## trigonal Sc2O2Te in No. 164
r2SCAN results
remark: without LO-TO splitting
highest-frequency Γ mode without LO–TO splitting: 491 cm-1

## trigonal BeMn3Te4 in No. 156, on the lattice of BeCd3Te4
r2SCAN results
lowest zone-centre optic mode frequency (negative when imaginary): 31.39 cm-1